Computed values

wolframite-type GaNbO₄ / r²SCAN / volume of the conventional unit cell (Z = 2): 127.7 Å³
Pd2CuAg2 in C2/c / r²SCAN / volume of the conventional unit cell: 304.4 Å³ / number of formula units Z: 4
cubic Li-Rh-Au-In compound LiRh₃Au₄In₈ in No. 221 / r²SCAN / volume of the conventional unit cell: 289.6 Å³ / number of atoms in the cell: 16
monoclinic Nb-Cu compound NbCu in No. 10 / AM05 / volume of the conventional unit cell (Z = 3): 87.61 Å³ / volume per atom: 14.60 Å³